hexagonal ordered Ba0.5Sr0.5In3 [#187]; DFT (r2SCAN); bulk modulus: 31 GPa
tetragonal CsRb3Ca4As2Sb2 [#107]; SevenNet-0+D3(BJ) (machine-learned potential); bulk modulus: 19 GPa
MgAgAu2 [I4/mmm]; DFT (r2SCAN); bulk modulus: 112 GPa
Pb2HgUO8 [Pmmm]; DFT (r2SCAN); bulk modulus: 127 GPa
orthorhombic ScPd3Zn2 [#65]; DFT (r2SCAN); bulk modulus: 144 GPa
Fe2Pd7 [Fmmm]; DFT-PBEsol; bulk modulus: 196 GPa
orthorhombic BaNiZrS3 [#63]; DFT (r2SCAN); bulk modulus: 78 GPa
C28H22CuN8O6 [P-1]; r2SCAN+rVV10; bulk modulus: 21 GPa
Zr4Pd5In [P4/mmm]; DFT (r2SCAN); bulk modulus: 128 GPa
monoclinic PbHg3TeSe3 [#8]; DFT-PBEsol; bulk modulus: 15 GPa
orthorhombic LaYPdCu [#38]; MACE-MPA-0 (machine-learned potential); bulk modulus: 59 GPa
tetragonal Sr2RhZn3Ge4 [#115]; DFT (r2SCAN); bulk modulus: 72 GPa